First-principles data

With PBEsol, we obtain for Zr3SiN in Cmcm an enthalpy of formation of -1.31 eV atom⁻¹.

With r2SCAN, we obtain for Sr2Au4AlSn3 in P-4m2 a free-carrier plasma frequency of 5.28 eV, an rms Fermi velocity ⟨v_F²⟩^(1/2) of 8.27 ×10⁵ m/s, an interconnect figure of merit ρλ of 15.2 ×10⁻¹⁶ Ω m², a smallest intraband plasma frequency of 4.98 eV, a largest intraband plasma frequency of 5.42 eV and a resistivity–mean free path product along the best axis of 14.0 ×10⁻¹⁶ Ω m².

With r2SCAN, we obtain for LaRu2Ga3 in P6/mmm a magnitude of the Ru quadrupole coupling constant of 23.3 MHz, a highest pure quadrupole resonance frequency of ruthenium of 6.99 MHz, an electric field gradient (EFG) V_zz at gallium nuclei of -11.2 ×10²¹ V/m², an asymmetry parameter of the electric field gradient at Ga of 0.78, a magnitude of the Ga quadrupole coupling constant of 46.4 MHz and a highest pure quadrupole resonance frequency of gallium of 25.4 MHz.

With PBEsol, we obtain for Ga4BSb5 in R3m (with the lattice vectors of Al4BSb5) a density of states within about 0.2 eV of the Fermi energy of 0.041 states/eV per atom.

Calculations on C10H18Br2N4S2Sn in P-1 (at 1.5 GPa) with r2SCAN+D3(BJ)-ATM yield a computed band gap E_g of 3.76 eV.

Calculations on NiHf2N2 in I4/mmm with r2SCAN yield a free-carrier plasma frequency of 4.93 eV, an rms Fermi velocity ⟨v_F²⟩^(1/2) of 5.80 ×10⁵ m/s, an interconnect figure of merit ρλ of 12.3 ×10⁻¹⁶ Ω m², a smallest intraband plasma frequency of 3.80 eV, a largest intraband plasma frequency of 5.41 eV and a resistivity–mean free path product along the best axis of 10.9 ×10⁻¹⁶ Ω m².

With HSE06, we obtain for NaSrSb in P63/mmc a computed band gap E_g of 0.29 eV.

With PET-OMAD-S (machine-learned potential), we obtain for Cs_K in KBS2 in R-3c (site fraction 1/6) a substitution energy of -0.04 eV.